First-principles data

[r2SCAN] Cu3Nb(PO4)4 in Pm: unit-cell volume = 279.6 Å³, number of formula units Z = 1
[r2SCAN] trigonal S2TiV in P-31m, no. 162: unit-cell volume = 169.1 Å³, number of atoms in the cell = 12
[r2SCAN+U+rVV10] CdCl2-type I2Ni: unit-cell volume (hexagonal axes) = 268.7 Å³, number of formula units Z = 3
[r2SCAN] tetragonal As2BaInLi in I-4m2, no. 119: unit-cell volume (Z = 2) = 252.6 Å³, volume per atom = 25.26 Å³
[r2SCAN] monoclinic Mg4O6Pt in C2/m, no. 12: unit-cell volume = 225.1 Å³, number of atoms in the cell = 22
[PBEsol] cubic Hf4NiPd7Sn4 in P-43m, no. 215: unit-cell volume (Z = 1) = 272.9 Å³
[MACE-MPA-0 (machine-learned potential)] cubic NiSi in F-43m, no. 216: unit-cell volume = 137.0 Å³, number of formula units Z = 4
[r2SCAN] orthorhombic FLi2O2Sc in Pmmn, no. 59: unit-cell volume = 114.7 Å³, number of formula units Z = 2, volume per atom = 9.560 Å³
[vdW-DF-C09] MgCdS2 in R3m: unit-cell volume (hexagonal axes, 12 atoms) = 286.2 Å³
[r2SCAN] β-tridymite O2Si: unit-cell volume = 202.8 Å³, number of atoms in the cell = 12, volume per atom = 16.90 Å³
[PBEsol] monoclinic BeCd2SeTe2 in Cm, no. 8: unit-cell volume (Z = 4) = 672.2 Å³, volume per atom = 28.01 Å³
[HSE06] Mg3RuPd2Ge3 in P-62m: unit-cell volume = 143.8 Å³, number of atoms in the cell = 9
[PET-OMAD-S (machine-learned potential)] cubic AsCaCdNa in F-43m, no. 216: unit-cell volume = 378.2 Å³, number of formula units Z = 4
[HSE06+D3] La2Bi2O4I3Br in I4mm: unit-cell volume = 604.1 Å³, number of formula units Z = 2, volume per atom = 25.17 Å³
[PBEsol] Mg3Zn2S5 in C2/m: unit-cell volume = 335.4 Å³, number of atoms in the cell = 20
[SCAN] Cu3Au-type Ir3Ta: unit-cell volume (4 atoms) = 57.12 Å³, volume per atom = 14.28 Å³